Crystal	Symmetry	Case	Method	Result
orthorhombic LaO(O3)	Pcca, #54	-	HSE06	calculated smallest direct gap 2.93 eV
triclinic C21H13NOS2	P-1, #2	-	HSE06	calculated smallest direct gap 2.03 eV; calculated band gap including spin-orbit coupling 2.03 eV
rhombohedral Pb3Bi2Po2S4	R-3m, #166	-	HSE06+D3	calculated smallest direct gap 0.48 eV; calculated band gap including spin-orbit coupling 0.00 eV; volumetric mass density 8.62 g cm⁻³; formation energy ΔEcp relative to the most competing phases 3 meV/atom
cubic Zn3MnSe4	P-43m, #215	-	r2SCAN	calculated smallest direct gap 1.78 eV
tetragonal lithium aluminium oxide (LiAlO2)	I4_1/amd, #141	-	HSE06	calculated smallest direct gap 8.33 eV
Zr2ON2	C2	-	HSE06	calculated smallest direct gap 3.13 eV; calculated band gap including spin-orbit coupling 3.13 eV
C20H12B2Br2	P21/c	-	HSE06	calculated smallest direct gap 2.81 eV; calculated band gap including spin-orbit coupling 2.58 eV
CsMgAlS3	C2221	no spin	r²SCAN+rVV10	calculated smallest direct gap 3.94 eV
SrIrO3	R-3c	-	HSE06	calculated smallest direct gap 0.60 eV
Li2Ca3NpO6	C2/m	-	r2SCAN	calculated smallest direct gap 1.68 eV; calculated band gap including spin-orbit coupling 1.58 eV
cubic Mg3ZnS4	P-43m, #215	-	HSE06	calculated smallest direct gap 4.10 eV; calculated band gap including spin-orbit coupling 4.07 eV
trigonal trifluoroamine oxide (NOF3)	P-3m1, #164	-	HSE06	calculated smallest direct gap 7.47 eV